Q: What does PBEsol give for tetragonal Co6NbW in P4/mmm, No. 123?
A: The unit cell volume (8 atoms) is 90.68 Å³ and the volume per atom is 11.34 Å³.

Q: What does r²SCAN give for Ca3Au7Ge4 in C2/m?
A: The unit cell volume is 562.8 Å³, the number of atoms in the cell is 28 and the volume per atom is 20.10 Å³.